DFT results

Sn₂Pd₆S (P-62m); DFT (r2SCAN); hyperbolic bandwidth: 0.00 eV; average interband contribution to Im(ε) in the 800–2500 nm range: 47
Ni₉Ti₂Ge (P4/mmm); DFT (r2SCAN); hyperbolic bandwidth: 0.00 eV; average interband contribution to Im(ε) in the 800–2500 nm range: 49